Simulation summary

compound & space group & case & method & remark & result \\
\hline
titanium tin oxide (Ti₅Sn₃O) & P6₃/mcm & - & DFT-r2SCAN & - & bulk modulus K 129 GPa \\
strontium zirconium iron germanide (SrZrFe₄Ge₄) & C2/m & - & SCAN & doubtful: it includes the strain energy of another functional's geometry & formation enthalpy -0.33 eV/atom \\
strontium cobalt tin germanide (SrCoSn₂Ge) & I4mm & - & optB88-vdW & - & N(E) within ~0.2 eV of E_F 0.504 states/eV per atom \\
NaGdP₂S₆ & P1̄ & - & DFT-r2SCAN & - & valence band effective density of states N_v at room temperature 1.5e+20 per cm³; spacing between the uppermost valence band and the next one of like spin 0.06 eV; energy spacing ΔE between the α- and β-spin valence-band tops 0.02 eV \\
scandium aluminum boride (Sc₂AlB₂) & Cmmm & - & DFT-r2SCAN & - & formation enthalpy -0.69 eV/atom \\
Sc4ZnIn3 & Im-3m & - & phonons alone in r2SCAN, at 300 K & - & electron λ_mfp (300 K, r2SCAN) 9.3 nm \\
Cd₃Se₂S & Cc & - & r2SCAN + spin-orbit coupling & - & relaxation-time-normalized electrical conductivity of the undoped crystal along its most conductive axis at 600 K 7.4e-05 ×10¹⁸ per Ω m s; relaxation-time-normalized electrical conductivity of the undoped crystal along its most conductive axis at 900 K 0.0055 ×10¹⁸ per Ω m s; second-highest principal conductivity over scattering time at 600 K without doping 7.2e-05 ×10¹⁸ per Ω m s; second-highest principal conductivity over scattering time at 900 K without doping 0.0054 ×10¹⁸ per Ω m s; undoped electrical conductivity normalised by relaxation time τ (third principal axis, 600 K) 7.2e-05 ×10¹⁸ per Ω m s; undoped electrical conductivity normalised by relaxation time τ (third principal axis, 900 K) 0.0053 ×10¹⁸ per Ω m s \\
hexagonal BN & - & magnesium replacing boron adjacent to a boron vacancy (MgB–VB) & DFT-HSE06 & Mg_B–v_B(-2) may not be converged; Mg_B–v_B(-3) may not be converged; Mg_B–v_B can rearrange into a lower defect & E(-3/-2) - E_VBM 4.90 eV; E_CBM - E(-3/-2) 0.65 eV \\
C₃₂H₂₆Mn₂N₄O₁₀ & P1̄ & - & r2SCAN+rVV10 shifted to the HSE06 gap & - & principal refractive index at 589 nm (28° from a) 1.56; n(589 nm) at 48° from c 1.90; real part of the refractive index at 589 nm with the electric field 51° off the b axis 2.05 \\
calcium vanadium oxide (Ca₂V₂O₇) & C2/m & lithium replacing calcium (Li_{Ca}), at the allowed chemical potentials that minimize its formation energy & r2SCAN with HSE06 band edges & - & charge-state +1 formation energy (E_F at the VB maximum) 3.04 eV; charge-state 0 formation energy (E_F at the VB maximum) 2.37 eV; charge-state -1 formation energy (E_F at the VB maximum) 3.43 eV \\
zirconium nickel germanide (Zr₄Ni₃Ge) & Pmm2 & (112) facet, spin-paired calculation & DFT-PBEsol & - & surface formation energy 1.93 J/m2 \\
Ge5SSe2Te2 & R3m & - & DFT-PBEsol & - & elastic constant C33 55.36 GPa; elastic constant C44 32.48 GPa; ν_VRH 0.253; isotropic aggregate V_P 3.800 km s⁻¹; isotropic aggregate V_S 2.186 km s⁻¹; Debye temperature derived from elastic moduli 254.2 K \\